DFT results

Crystal & Symmetry & Theory & Result \\
\hline
ordered Ca$_{0.5}$Sr$_{0.5}$HfO$_{3}$ & P4/mmm & SevenNet-0 (machine-learned potential) & unit cell volume 140.2 Å³; number of atoms in the cell 10 \\
Ti$_{8}$Ge$_{15}$OsO$_{48}$ & P1 & HSE06 & unit cell volume (Z = 1) 931.0 Å³; volume per atom 12.93 Å³ \\
C$_{6}$H$_{9}$N$_{3}$S$_{3}$ & P6$_{3}$/m & r²SCAN+rVV10 & unit cell volume (Z = 2) 440.2 Å³ \\
V$_{8}$Ni & I4/mmm & MEAM (force field) & unit cell volume 239.1 Å³; number of formula units Z 2 \\
InGa$_{2}$Sc$_{3}$N$_{6}$ & Amm2 & r2SCAN & unit cell volume (Z = 2) 309.2 Å³; volume per atom 12.88 Å³ \\
NaAgPbSe$_{2}$ & P2/c & r2SCAN & unit cell volume (10 atoms) 275.2 Å³ \\
dicalcium nitride & R$\bar{3}$m & PBEsol & unit cell volume (hexagonal axes, Z = 3) 209.2 Å³ \\
NiZnAl$_{4}$ & I4$_{1}$/amd & LDA & unit cell volume 373.2 Å³; number of formula units Z 4; volume per atom 15.55 Å³ \\
RbLiZnO$_{2}$ & I$\bar{4}$m2 & LDA & unit cell volume 131.3 Å³; number of atoms in the cell 10; volume per atom 13.13 Å³ \\
ZnSnS$_{3}$ & R$\bar{3}$ & HSE06+D3 & unit cell volume (hexagonal axes, Z = 6) 648.1 Å³; volume per atom 21.60 Å³ \\
Al$_{4}$As$_{3}$N & P$\bar{4}$3m & PBEsol & unit cell volume 151.0 Å³; number of formula units Z 1; volume per atom 18.87 Å³ \\
K4RhSbCl12 & P4/mmm & r²SCAN+rVV10 & unit cell volume 465.8 Å³; number of formula units Z 1 \\
CuHgInTe3 & Cm & PET-OMAD-S (machine-learned potential) & unit cell volume (12 atoms) 375.3 Å³ \\
Ca4SnP & P4/mmm & r2SCAN & unit cell volume 185.1 Å³; number of formula units Z 1 \\
Rb$_{2}$TeSe$_{4}$ & C2/m & PBEsol & unit cell volume (Z = 2) 437.9 Å³ \\
B2PN & P4/mmm & MACE-MPA-0 (machine-learned potential) & unit cell volume (4 atoms) 34.57 Å³ \\
rutile magnesium fluoride & - & PET-OMAD-S+D3(BJ) (machine-learned potential) & unit cell volume (Z = 2) 64.77 Å³ \\
Ta$_{2}$MoS$_{4}$Te$_{2}$ & P3m1 & r²SCAN+D3(BJ) & unit cell volume 196.2 Å³; number of atoms in the cell 9 \\
palladium & - & LDA & unit cell volume 56.95 Å³; number of atoms in the cell 4 \\
Rb$_{2}$AgAlBr$_{6}$ & Fm$\bar{3}$m & r2SCAN & unit cell volume (Z = 4) 1222 Å³; volume per atom 30.54 Å³ \\
SiGe$_{4}$C & P3m1 & PET-MAD-S 1.6 (machine-learned potential) & unit cell volume 112.0 Å³; number of atoms in the cell 6 \\
Mg$_{3}$ScHf$_{8}$Ti$_{4}$N$_{16}$ & I4/mmm & r2SCAN & unit cell volume 695.0 Å³; number of formula units Z 2; volume per atom 10.86 Å³ \\
orthorhombic calcium fluoride & - & SevenNet-0 (machine-learned potential) & unit cell volume (12 atoms) 154.5 Å³ \\
TaNbC2 & Pm & PBEsol & unit cell volume 141.4 Å³; number of atoms in the cell 12 \\